r²SCAN+rVV10 gives Ba2RhCu [P63/mmc] a Ba 5d projected DOS at the Fermi level (states/eV per Ba atom) of 0.24, a Rh 4d projected DOS at the Fermi level (states/eV per Rh atom) of 0.29 and a Cu 3d projected DOS at the Fermi level (states/eV per Cu atom) of 0.12.

HSE06 + spin-orbit coupling predicts that holes in Bi2Cu2O2TeSe [P4mm] has an absolute Seebeck coefficient S(T = 300 K) at doping level N = 1e+18 cm⁻³ of 556 μV K⁻¹, an absolute Seebeck coefficient S(T = 300 K) at doping level N = 1e+19 cm⁻³ of 420 μV K⁻¹, an absolute Seebeck coefficient S(T = 300 K) at doping level N = 1e+20 cm⁻³ of 222 μV K⁻¹ and an absolute Seebeck coefficient S(T = 300 K) at doping level N = 1e+21 cm⁻³ of 54 μV K⁻¹.

r²SCAN+rVV10 predicts that HfN (100) (Fm-3m) covered by Ti3Al (10-10) (P63/mmc) has an interface separation energy of 3.18 J/m², a shortest interatomic distance across the interface of 2.18 Å and a contact potential Vc of 1.52 eV.

r²SCAN+U shifted to the HSE06 gap predicts that MgMn4O8 [Pm] has a RI (long-wavelength limit) of 2.32, a high-frequency dielectric constant of 5.40, a refractive index at 589 nm of 2.48, a Δn(λ → ∞) of 0.345, a birefringence at 589 nm of 0.378 and a direct optical absorption onset E_onset at 1 μm⁻¹ of 2.73 eV.